Computed values

Within r2SCAN+D3(BJ), Ba₆O₅F (No. 12) is found to have a unit cell volume of 503.2 Å³ and a number of formula units Z of 2.